Simulation summary

| Formula | Space group | Method | Result |
|---|---|---|---|
| Hg₂CuBSe₄ | I4̄ | PBEsol | conventional cell volume (16 atoms) 352.2 Å³ |
| RuZr₅HfS | P1 | PET-OMat-S (machine-learned potential) | unit cell volume (8 atoms) 168.4 Å³ |
| Sb₂O₃ | Cmc2₁ | HSE06+D3 | unit cell volume 331.8 Å³; number of formula units Z 4 |
| SnIrBaF | P4/nmm | r2SCAN | unit cell volume 184.6 Å³; number of atoms in the cell 8 |
| manganocolumbite (Nb₂MnO₆) | - | PBE+U | unit cell volume (Z = 4) 439.9 Å³; volume per atom 12.22 Å³ |
| Pd₆Mn₃Mg | P1̄ | r2SCAN | unit-cell volume (Z = 2) 300.2 Å³ |
| Ti₂ZrHfO₈ | Pm | PBE | unit cell volume 227.9 Å³; number of formula units Z 1 |
| Pd5Cu4Al | P4/mmm | r2SCAN | unit cell volume (10 atoms) 133.5 Å³ |
| BiBa₂AsO₆ | Fm3̄m | MACE-MPA-0 (machine-learned potential) | unit-cell volume (Z = 4) 603.0 Å³ |
| Ge3Sn | P63mc | r2SCAN | volume of the unit cell 206.6 Å³; number of formula units Z 2 |
| Zn₂GeTe₄ | I4̄ | PBEsol | unit cell volume (Z = 2) 405.9 Å³; volume per atom 28.99 Å³ |
| NiY₃ | Pnma | r2SCAN | volume of the unit cell (16 atoms) 426.6 Å³ |
| In4AsP3S8Se8 | C2 | r2SCAN | volume of the conventional unit cell (Z = 2) 1308 Å³; volume per atom 27.26 Å³ |
| PtMn₃Ti₄ | Im3̄m | r2SCAN | unit cell volume (16 atoms) 235.5 Å³ |
| HfGeSi4N8 | Pm | PET-OMAD-S (machine-learned potential) | volume of the conventional unit cell (Z = 1) 165.0 Å³ |
| CrZn₃N₄ | Pmn2₁ | r2SCAN | volume of the unit cell 180.5 Å³; number of atoms in the cell 16 |
| RbCoF3 | Cmcm | r2SCAN+U | cell volume 875.4 Å³; number of atoms in the cell 60 |
| SnAg₂BeTe₄ | I4̄ | PBEsol | cell volume 469.3 Å³; number of formula units Z 2 |
| Mo2S3Se | C2/m | PBE+D3(BJ) | cell volume V 430.2 Å³; number of atoms in the cell 24 |
| Ga₄Al₃N₄P₃ | Imm2 | PBEsol | conventional cell volume 407.9 Å³; number of formula units Z 2; volume per atom 14.57 Å³ |
| SnPb₇Se₈ | Fm3̄m | HSE06 | volume of the conventional unit cell 1863 Å³; number of formula units Z 4; volume per atom 29.12 Å³ |
| MoW₂Nb₂ | C2/m | LDA | unit cell volume (Z = 2) 158.5 Å³ |
| Sn₂In₄Ag₂AuCu₃ | Fmm2 | HSE06 | volume of the conventional unit cell 1016 Å³; number of formula units Z 4 |
| Yb2Ti2O7 | Fd-3m | HSEsol | unit cell volume (88 atoms) 977.7 Å³ |